First-principles data

N<sub>4</sub>Ni<sub>7</sub>Sr<sub>3</sub> (space group Immm) by PBEsol+DMFT at 600 K with a fixed double counting, paramagnetic => coefficient of the T-linear electronic heat capacity per formula unit in DMFT 77.1 mJ/(mol K²)